Computed values

Within DFT (r2SCAN), tetragonal Y2Pd5Ge2 (P4/mmm) is found to have an intraband plasma frequency of 3.39 eV, a vF,rms of 4.99 ×10⁵ m/s, a λ × ρ0 of 23.0 ×10⁻¹⁶ Ω m², a ħω_p,min of 3.21 eV, a maximum plasma frequency of 3.48 eV and a best-axis ρλ of 20.9 ×10⁻¹⁶ Ω m².
monoclinic Y3AgSn3 (C2/m) was studied in DFT (r2SCAN), where its intraband plasma frequency equals 1.87 eV, its vF,rms equals 2.64 ×10⁵ m/s, its λ × ρ0 equals 42.2 ×10⁻¹⁶ Ω m², its ħω_p,min equals 1.65 eV, its maximum plasma frequency equals 2.08 eV and its best-axis ρλ equals 32.4 ×10⁻¹⁶ Ω m².